Simulation summary

Crystal, Space group, Theory, Remark, Volume of the conventional unit cell [Å³], Number of atoms in the cell, Volume per atom [Å³]
manganese gallium oxide, "C2/m, monoclinic", HSE06 hybrid DFT, not the ground state, 150.9, 14, 10.78